DFT results

crystal  symmetry  method  remark  result
Pa3USb5  P63/mcm  r2SCAN+rVV10  -  cell volume V (Z = 2) 478.6 Å³
MnZn5  Cmmm  PET-OMat-S (machine-learned potential)  -  cell volume V (12 atoms) 171.3 Å³
Sc3MnAl3Si2  P-62m  SevenNet-0 (machine-learned potential)  not the ground state  cell volume V 150.8 Å³; number of atoms in the cell 9; volume per atom 16.75 Å³
CsK2Bi  Immm  PET-MAD-S 1.6 (machine-learned potential)  -  cell volume V 332.5 Å³; number of atoms in the cell 8
La3Pt2Si  Cmcm  r2SCAN  -  cell volume V 620.6 Å³; number of atoms in the cell 24
CuPd6AuSn4  P-3m1  r2SCAN  -  cell volume V (12 atoms) 202.5 Å³
ScZr3C2Te2  P3m1  r2SCAN  -  cell volume V (8 atoms) 145.6 Å³
CsSrAsCl6  P312  r2SCAN+rVV10  -  cell volume V 319.7 Å³; number of formula units Z 1
SrLaN4  C2  r2SCAN  -  cell volume V (12 atoms) 179.4 Å³
polar orthorhombic hafnium(IV) oxide  Pca21  r2SCAN  -  cell volume V 131.7 Å³; number of formula units Z 4
LiAlHf2O6  Pmm2  r2SCAN  -  cell volume V 125.1 Å³; number of formula units Z 1
Y3In3AlGaN8  Cm  SevenNet-0+D3(BJ) (machine-learned potential)  -  cell volume V (32 atoms) 399.4 Å³